First-principles data

NiPt2Fe (#123) was studied in r2SCAN, where its net magnetic moment equals 5.15 μB per formula unit.
Ac2LaO3Br3 (#12) was studied in r2SCAN, where its net magnetic moment equals 0.00 μB per formula unit.
Ni4CoFe (#25) was studied in PBEsol (remark: another spin order may be lower), where its net magnetic moment equals 6.82 μB per formula unit.
Within HSE06, Fe4MgSrO8 (#193) is found to have a net magnetic moment of 0.00 μB per formula unit.
Within LDA, Y3FeIn5 (P-62m) (remark: not the ground state) is found to have a net magnetic moment of 1.37 μB per formula unit.
c-Zr3N4 (I-43d) was studied in r2SCAN, where its net magnetic moment equals 0.00 μB per formula unit.
Within r2SCAN, RhCoLaAs2 (#129) is found to have a net magnetic moment of 1.10 μB per formula unit.
Cu2AgF4 (#15) was studied in r2SCAN+U, where its net magnetic moment equals 0.00 μB per formula unit.
Within r2SCAN+rVV10, Cu3InTe4 (P-4m2) is found to have a net magnetic moment of 0.00 μB per formula unit.
Within HSE06, CuYBaS3 (#63) is found to have a net magnetic moment of 0.00 μB per formula unit.
Within r2SCAN, NbTe3 (#63) is found to have a net magnetic moment of 0.00 μB per formula unit.
Within rev-vdW-DF2, Hg3TeI (C2/m) is found to have a net magnetic moment of 0.00 μB per formula unit.
Within r2SCAN, PbBe6Ge5P12 (#5) is found to have a net magnetic moment of 0.00 μB per formula unit.
AlAg2Eu2 (#71) was studied in PBEsol+U (remark: another spin order may be lower), where its net magnetic moment equals 14.44 μB per formula unit.
Fe5TiO8 (#166) was studied in PBE+U, where its net magnetic moment equals 2.00 μB per formula unit.
Al3NTe3 (#164) was studied in r2SCAN+rVV10, where its net magnetic moment equals 0.00 μB per formula unit.